First-principles data

Compound; Space group; Theory; Magnetization M [μ_B/atom]
WN2; P63/mmc; r²SCAN; 0.00
FeSb4; C2221, No. 20; r²SCAN; 0.00